{"compound": "Zr6MoSb2", "space_group": "P-62m", "method": "r²SCAN", "V_zz(Mo) [×10²¹ V/m²]": 3.33, "Mo-site field-gradient asymmetry parameter": 0.00, "size of the Mo NMR quadrupolar coupling C_Q [MHz]": 1.77, "highest Mo NQR frequency [MHz]": 0.532, "V_zz(Sb) [×10²¹ V/m²]": 0.90, "Sb-site field-gradient asymmetry parameter": 0.00}
{"compound": "Mg3IrIn", "space_group": "P21/m", "method": "r²SCAN", "product of resistivity and electron mean free path along the least favourable axis [×10⁻¹⁶ Ω m²]": 23.1}
{"compound": "CuC2N3", "space_group": "Cmcm", "method": "rVV10", "lowest zone-center optical phonon frequency (negative if imaginary) [cm⁻¹]": 10.35}
{"compound": "Y2AuP2O", "space_group": "C2/m", "system": "(110) surface, 3.8 Å film", "method": "HSE06", "E_vac − E_VBM [eV]": 5.7}
{"compound": "bismuth telluride (0001) [R-3m] deposited on tin monosulfide (100) [Pnma]", "method": "r2SCAN+rVV10", "ideal work of separation (W_sep) [J/m^2]": 0.32, "minimum atom–atom distance between film and substrate [angstrom]": 3.64}
{"compound": "InCr(BO3)2", "space_group": "R-3", "method": "r2SCAN+U+rVV10", "bulk modulus [GPa]": 198}
{"compound": "La4Al2O9", "space_group": "P21/c", "method": "r²SCAN", "rms vibrational amplitude of lanthanum along a single axis at T = 298 K [angstrom]": 0.071, "rms vibrational amplitude of aluminum along a single axis at T = 298 K [angstrom]": 0.067, "rms vibrational amplitude of oxygen along a single axis at T = 298 K [angstrom]": 0.092}
{"compound": "FeRhO3", "space_group": "P63/mmc", "method": "PBE0", "formation energy per atom [eV/atom]": -1.3}
{"compound": "YPS", "space_group": "Pnma", "system": "vacancy on the phosphorus sublattice, growth conditions giving the lowest defect formation energy", "method": "r2SCAN with HSE06 band edges", "defect formation energy with E_F halfway between the VBM and CBM [eV]": 1.18}
{"compound": "Ba2Mg2Zn3", "space_group": "C2/m", "method": "r²SCAN", "n(Ba 5p) per atom summed over filled states": 6.0, "E_F-referenced center of mass of the occupied Ba 5p partial DOS [eV]": -14.03, "n(Zn 3d) per atom summed over filled states": 10, "E_F-referenced center of mass of the occupied Zn 3d partial DOS [eV]": -7.24}
{"compound": "BaSi2-type barium digermanide", "system": "temperature: 900, doping: 20", "method": "r2SCAN's bands with HSE06's correction to the gap (without spin-orbit coupling)", "calculated bandgap used in the calculation (negative if the bands overlap) [eV]": 1.04}
{"compound": "alpha-tin(II) oxide", "space_group": "P4/nmm", "system": "-3% [110] uniaxial strain", "method": "r²SCAN", "calculated band gap [eV]": 0.0, "experiment": "unstrained SnO (P4/nmm): band gap 0.7 eV"}
{"compound": "Zn2(O2)F4", "space_group": "Cm", "method": "r2SCAN+rVV10", "calculated band gap [eV]": 2.8}
{"compound": "Co2Ni2Pt", "space_group": "I4/mmm", "method": "r²SCAN", "volume [Å³ per atom]": 12}
{"compound": "SrAgAuZn2", "space_group": "Imm2", "method": "r²SCAN", "electronic density of states at the Fermi level N(E_F) [per eV per atom]": 0.35}
{"compound": "CsLuBeSe3", "space_group": "Cmcm", "method": "r2SCAN+rVV10", "formation energy per atom [eV/atom]": -1.6}
{"compound": "Rb2AuCl", "space_group": "R-3m", "method": "GAM", "C13 [GPa]": 10.26, "C33 [GPa]": 19.29, "C44 [GPa]": 9.81, "polycrystalline Poisson's ratio ν (Hill average)": 0.285, "longitudinal sound speed in the polycrystalline material [km s⁻¹]": 2.308, "transverse wave speed c_T in a polycrystalline solid [km s⁻¹]": 1.266}
{"compound": "Ti2Ni2AlBi(110) surface", "space_group": "I-42d", "system": "slab thickness = 8.3 Å", "method": "SOGGA", "surface energy per unit area [J/m^2]": 2.0}
{"compound": "CsRb3Gd4Te8", "space_group": "R-3m", "method": "r²SCAN", "lowest zone-center optical phonon frequency (negative if imaginary) [cm⁻¹]": 42.31}
{"compound": "monoclinic gallium sesquioxide", "system": "complex formed by lithium in an interstitial position and indium at the gallium position", "method": "HSE06", "μ_spin(q = +1) [μ_B]": 0}
{"compound": "La2Ir3AgAs4", "space_group": "P-4m2", "method": "r²SCAN", "DOS(E_F) (with SOC) [per eV per atom]": 0.40}
{"compound": "ScMg6Ag", "space_group": "P4/mmm", "method": "r²SCAN", "unscreened Drude plasma frequency ħω_p [eV]": 4.83, "lowest principal unscreened plasma frequency [eV]": 4.09, "lowest plasmon energy [eV]": 11.07, "−Re(ε)/Im(ε) at a wavelength of 633 nm": 0.81, "solar absorptance α_s (opaque) [%]": 27, "daylight transmittance of a 10 nm film [%]": 22}
{"compound": "silver aluminium oxide", "space_group": "I-42d", "method": "GGA-PBEsol", "formation energy per atom [eV/atom]": -1.9}
{"compound": "LaCoNiAs2", "space_group": "I-4m2", "system": "-3% [001] uniaxial strain", "method": "HSE06", "remark": "doubtful", "lowest zone-center optical phonon frequency (negative if imaginary) [cm⁻¹]": 86.40}
{"compound": "Cs2Ag2US4", "space_group": "C2/m", "method": "r2SCAN+rVV10", "absolute value of the spin moment μ_S at the U site (SOC included) [μ_B]": 1.79, "net spin moment with SOC [μB per formula unit]": 1.87}
{"compound": "Cu2HgGeS3Te", "space_group": "Cm", "method": "r²SCAN", "calculated band gap [eV]": 0.2}
{"compound": "Sm3(BO3)S3", "space_group": "P-1", "method": "r²SCAN", "formation energy per atom [eV/atom]": -2.9}
{"compound": "BaNiSe2", "space_group": "P4/nmm", "method": "r²SCAN", "electronic density of states at the Fermi level N(E_F) [per eV per atom]": 0.26}
{"compound": "ZnIn2SnN4(230) surface", "space_group": "Pmn21", "method": "r²SCAN", "surface energy per unit area [J/m^2]": 1.5}
{"compound": "caesium hydrogen sulphate", "space_group": "P21/m", "method": "r²SCAN", "modulus of rigidity [GPa]": 7.7, "E [GPa]": 20.4, "ν": 0.32, "calculated density [g cm⁻³]": 3.37, "hydrostatic bulk modulus [GPa]": 18.5, "universal anisotropy index A^U": 2.1, "experiment": "CsHSO4 (P21/c): density 3.352 g/cm³ (289 K)"}
{"compound": "B2Al4AsSb5", "space_group": "P3m1", "system": "shear strain of +2.25% between the [0001] and [1-100] directions", "method": "PET-OMAD-S (machine-learned potential)", "remark": "without LO-TO splitting", "top zone-centre optical mode [cm⁻¹]": 544}
{"compound": "Ca3Ru2Zn9", "space_group": "Immm", "method": "r²SCAN", "Im ε_inter at ħω = 0.5 eV": 88, "Im ε_inter at ħω = 0.75 eV": 64, "Im ε_inter at ħω = 1 eV": 45, "Im ε_inter at ħω = 1.25 eV": 33, "Im ε_inter at ħω = 1.5 eV": 23, "Im ε_inter at ħω = 2 eV": 17}